Calculated properties

At the r2SCAN+rVV10 level, melt-quenched amorphous Si–Ca–O–N (29.5 at.% Si, 13.2 at.% Ca, 27.5 at.% O and 29.8 at.% N) (remark: a learned potential made the glass) shows an ion-clamped dielectric constant of 3.32 and an ε_static of 9.93.
According to r2SCAN+rVV10, melt-quenched amorphous La–Si–Al–Zr–O (23.1 at.% La, 8.3 at.% Si, 4.2 at.% Al, 2.3 at.% Zr and 62.1 at.% O) (remark: a learned potential made the glass) has an ion-clamped dielectric constant of 3.72 and an ε_static of 19.3.
At the r2SCAN+rVV10 level, melt-quenched amorphous SbSe (atomic ratio Sb:Se = 53:47) (remark: a learned potential made the glass) shows an ion-clamped dielectric constant of 15.6 and an ε_static of 39.5.
According to r2SCAN+rVV10, melt-quenched amorphous GaGeSe (atomic ratio Ga:Ge:Se = 12:25:63) (remark: a learned potential made the glass) has an ion-clamped dielectric constant of 6.65 and an ε_static of 10.4.
At the r2SCAN+rVV10 level, amorphous Si49Al34Mg17 oxide (remark: a learned potential made the glass) shows an ion-clamped dielectric constant of 2.47 and an ε_static of 5.98.
At the r2SCAN+rVV10 level, melt-quenched amorphous GeSbSe (atomic ratio Ge:Sb:Se = 37:19:44) (remark: a learned potential made the glass) shows an ion-clamped dielectric constant of 13.2 and an ε_static of 28.4.